DFT results

trigonal Pd2AuAgSn4 (P-3m1, No. 164) | mBEEF | volume of the unit cell (Z = 1) 167.5 Å³
Rh8Hg3Zn2Sn3 (Pm-3m) | r2SCAN | volume of the unit cell (Z = 1) 254.1 Å³
rhombohedral KNaSn2Cl6 (R3, No. 146) | r²SCAN+rVV10 | volume of the unit cell (hexagonal axes) 897.6 Å³ | number of formula units Z 3
C40 WSi2 | PBE | volume of the unit cell 122.6 Å³ | number of formula units Z 3
orthorhombic HfTaB4 (Immm, No. 71) | rev-vdW-DF2 | volume of the unit cell 113.4 Å³ | number of formula units Z 2
MgCrO4 (Cmcm) | LDA | volume of the unit cell 276.9 Å³ | number of formula units Z 4
rhombohedral Ru2NiAl4 (R-3m, No. 166) | LAK | volume of the unit cell (hexagonal axes, Z = 3) 301.1 Å³
tetragonal Ru2Ga3 (I4/mmm, No. 139) | rev-vdW-DF2 | volume of the unit cell 139.7 Å³ | number of atoms in the cell 10 | volume per atom 13.97 Å³